Compound	Symmetry	System	Method	Result	experimental value
RuCo2PtSi2	P4mm	-	PBEsol+DMFT	γ$_{el}$ 21.288 mJ/(mol K²)	-
Sc$_6$Ru$_5$Ag	Immm	-	a learned potential, harmonic, at constant volume, without any electrons' part, on a structure that the potential relaxed and DFT didn't	lattice specific heat C$_v$ at 298 K (harmonic phonons, ML potential) 278 J/(mol K)	-
fergusonite LaNbO$_4$	C2/c	-	PBEsol, quasi-harmonic to first order, at constant pressure, with the electrons' part, if any	molar heat capacity C$_p$ at 300 K using the PBEsol functional 120.0 J/(mol K)	-
MnGe$_3$S$_8$F$_{48}$	C2/m	-	a learned potential, harmonic, at constant volume, without any electrons' part, on a structure that the potential relaxed and DFT didn't	lattice specific heat C$_v$ at 298 K (harmonic phonons, ML potential) 1128 J/(mol K)	-
YNi3	R-3m	-	r2SCAN	constant-volume heat capacity at 50 K 23.6 J/(mol K); constant-volume heat capacity at 100 K 61.2 J/(mol K); constant-volume heat capacity at 200 K 86.8 J/(mol K); constant-volume heat capacity at 298 K 93.6 J/(mol K); constant-volume heat capacity at 600 K 98.4 J/(mol K); constant-volume heat capacity at 1000 K 99.2 J/(mol K)	-
Sr$_4$LaTi$_5$O$_{15}$	C2/m	-	r²SCAN+U	energy above hull (E$_{hull}$) 2 meV per atom; DOS at E$_F$ 0.15 per eV per atom; bare electronic specific heat coefficient γ 8.8 mJ/(mol K²); volumetric mass density 5.35 g/cc	-
C15 NbCo$_2$	-	-	PBEsol+DMFT	γ$_{el}$ 14.103 mJ/(mol K²)	Sommerfeld coefficient 18.9 mJ/(mol K²) (MgCu2 type)
ordered Sn$_{0.125}$Si$_{0.875}$	R3	-	PET-OMAD-S (machine-learned potential)	wavenumber of the lowest-lying optical phonon at the Brillouin zone centre (negative if imaginary) 66.49 cm-1; mean linear expansion coefficient α at 300 K 4.366 ppm/K; Grüneisen constant γ at 300 K 0.501; molar heat capacity at constant pressure and 300 K 21.33 J/(mol K); S at 298.15 K 25.49 J/(mol K)	-
Ba2AuAs	Fm-3m	-	PET-OMAD-S (machine-learned potential)	wavenumber of the lowest-lying optical phonon at the Brillouin zone centre (negative if imaginary) 53.72 cm-1; mean linear expansion coefficient α at 300 K 20.49 ppm/K; Grüneisen constant γ at 300 K 1.769; molar heat capacity at constant pressure and 300 K 101.80 J/(mol K); S at 298.15 K 214.12 J/(mol K)	-
RhPdPtSn	Pmmm	-	r2SCAN	energy above hull (E$_{hull}$) 39 meV per atom; E$_{coh}$ 4.99 eV atom⁻¹; DOS at E$_F$ 0.96 per eV per atom; bare electronic specific heat coefficient γ 9.08 mJ/(mol K²); volumetric mass density 13.77 g/cc; spin-orbit-corrected formation energy per atom -0.359 eV atom⁻¹	-
Ti$_3$Cu$_2$O	P4$_1$32	-	PBEsol+DMFT	γ$_{el}$ 17.694 mJ/(mol K²)	-
MgMnO$_3$	Pnma	-	r²SCAN+U	constant-volume heat capacity at 50 K 5.5 J/(mol K); constant-volume heat capacity at 100 K 25.5 J/(mol K); constant-volume heat capacity at 200 K 66.5 J/(mol K); constant-volume heat capacity at 298 K 90.0 J/(mol K); constant-volume heat capacity at 600 K 114.0 J/(mol K); constant-volume heat capacity at 1000 K 120.5 J/(mol K)	-
Sr$_2$Ir$_2$ZnGa	Ibam	-	r2SCAN	energy above hull (E$_{hull}$) 73 meV per atom; E$_{coh}$ 4.11 eV atom⁻¹; DOS at E$_F$ 0.21 per eV per atom; bare electronic specific heat coefficient γ 3.00 mJ/(mol K²); volumetric mass density 8.59 g/cc; spin-orbit-corrected formation energy per atom -0.390 eV atom⁻¹	-
chalcopyrite CuGaSe$_2$	-	-	PET-OMAD-S (machine-learned potential)	mean linear expansion coefficient α at 300 K 8.087 ppm/K; Grüneisen constant γ at 300 K 0.888; molar heat capacity at constant pressure and 300 K 95.20 J/(mol K); S at 298.15 K 147.56 J/(mol K)	linear thermal expansion coefficient 13 10⁻⁶/K (chalcopyrite, along a)
Cu2Cr3HfS8	Pmna	-	r2SCAN	S$_{vib}$(50 K) 28 J/(mol K); S$_{vib}$(100 K) 101 J/(mol K); S$_{vib}$(200 K) 255 J/(mol K); S$_{vib}$(298 K) 372 J/(mol K); S$_{vib}$(600 K) 602 J/(mol K); S$_{vib}$(1000 K) 777 J/(mol K)	-
Ba$_3$AuGa	Fmmm	-	r2SCAN	energy above hull (E$_{hull}$) 41 meV per atom; E$_{coh}$ 2.97 eV atom⁻¹; DOS at E$_F$ 0.84 per eV per atom; bare electronic specific heat coefficient γ 9.90 mJ/(mol K²); volumetric mass density 6.22 g/cc; spin-orbit-corrected formation energy per atom -0.496 eV atom⁻¹	-
IrPtGe	F$\bar{4}$3m	-	PBEsol	wavenumber of the lowest-lying optical phonon at the Brillouin zone centre (negative if imaginary) 165.9 cm-1; mean linear expansion coefficient α at 300 K 7.461 ppm/K; Grüneisen constant γ at 300 K 2.110; molar heat capacity at constant pressure and 300 K 72.33 J/(mol K); S at 298.15 K 104.55 J/(mol K)	-
CsCl-type HoMg	-	-	r2SCAN	energy above hull (E$_{hull}$) 0.0 meV per atom; DOS at E$_F$ 1.21 per eV per atom; bare electronic specific heat coefficient γ 5.70 mJ/(mol K²); volumetric mass density 5.84 g/cc	-
MgVBr$_6$	R$\bar{3}$	(0001)-plane biaxial strain: +3%	PBEsol+DMFT	γ$_{el}$ 79.744 mJ/(mol K²)	-
LaRuZnB$_2$	I$\bar{4}$m2	-	PBEsol+DMFT	γ$_{el}$ 8.755 mJ/(mol K²)	-
ScCd$_7$	Cmcm	-	r2SCAN	energy above hull (E$_{hull}$) 0.0 meV per atom; E$_{coh}$ 1.57 eV atom⁻¹; DOS at E$_F$ 0.42 per eV per atom; bare electronic specific heat coefficient γ 7.84 mJ/(mol K²); volumetric mass density 8.06 g/cc	-
Li$_2$O	Pnma	-	r2SCAN	constant-volume heat capacity at 50 K 2.4 J/(mol K); constant-volume heat capacity at 100 K 13.5 J/(mol K); constant-volume heat capacity at 200 K 38.1 J/(mol K); constant-volume heat capacity at 298 K 52.8 J/(mol K); constant-volume heat capacity at 600 K 68.1 J/(mol K); constant-volume heat capacity at 1000 K 72.3 J/(mol K)	Li2O (Fm-3m): heat capacity 54.1 J/(mol K) (298 K)
Cd2OS	Cmc21	-	r2SCAN	S$_{vib}$(50 K) 21.6 J/(mol K); S$_{vib}$(100 K) 52.4 J/(mol K); S$_{vib}$(200 K) 100.4 J/(mol K); S$_{vib}$(298 K) 134.4 J/(mol K); S$_{vib}$(600 K) 200.4 J/(mol K); S$_{vib}$(1000 K) 250.4 J/(mol K)	-
YRh2Ge	I4/mmm	-	r2SCAN	energy above hull (E$_{hull}$) 197 meV per atom; E$_{coh}$ 5.45 eV atom⁻¹; DOS at E$_F$ 0.27 per eV per atom; bare electronic specific heat coefficient γ 2.52 mJ/(mol K²); volumetric mass density 9.23 g/cc	-
GaZr$_5$S$_8$	C2/m	-	r2SCAN	energy above hull (E$_{hull}$) 111 meV per atom; E$_{coh}$ 5.53 eV atom⁻¹; DOS at E$_F$ 0.55 per eV per atom; bare electronic specific heat coefficient γ 18.2 mJ/(mol K²); volumetric mass density 4.22 g/cc	-
Sr$_2$BiVO$_6$	Cmc2$_1$	-	r2SCAN	S$_{vib}$(50 K) 27 J/(mol K); S$_{vib}$(100 K) 79 J/(mol K); S$_{vib}$(200 K) 174 J/(mol K); S$_{vib}$(298 K) 247 J/(mol K); S$_{vib}$(600 K) 400 J/(mol K); S$_{vib}$(1000 K) 522 J/(mol K)	-
ScTiP$_2$	I4$_1$/amd	lattice fixed to that of ScHfP$_2$	PBEsol+DMFT	γ$_{el}$ 6.444 mJ/(mol K²)	-
RhCo$_3$(0001)	P6$_3$/mmc	6.1-Å-thick slab	PBEsol+DMFT	γ$_{el}$ 81.52 mJ/(mol K²)	-
CuCo$_5$Ge$_3$	P6$_3$/mcm	-	PBEsol+DMFT	γ$_{el}$ 42.165 mJ/(mol K²)	-
LiLuCuAl	F$\bar{4}$3m	-	r2SCAN	energy above hull (E$_{hull}$) 18 meV per atom; E$_{coh}$ 3.70 eV atom⁻¹; DOS at E$_F$ 0.11 per eV per atom; bare electronic specific heat coefficient γ 1.04 mJ/(mol K²); volumetric mass density 7.02 g/cc	-
HfNbS$_2$Te$_2$	P2/m	-	PBEsol+DMFT	γ$_{el}$ 9.918 mJ/(mol K²)	-
InSe	Pnnm	-	PET-OMAD-S (machine-learned potential)	mean linear expansion coefficient α at 300 K 2.920 ppm/K; Grüneisen constant γ at 300 K 0.124; molar heat capacity at constant pressure and 300 K 48.28 J/(mol K); S at 298.15 K 85.70 J/(mol K)	InSe (phase not stated): linear thermal expansion coefficient 12.4 10⁻⁶/K (along c, 300 K), heat capacity 49.8 J/(mol K) (powder, 298.15 K, average of two measurements), standard entropy 83.9 J/(mol K) (powder, 298.15 K, third-law, low-temperature calorimetry)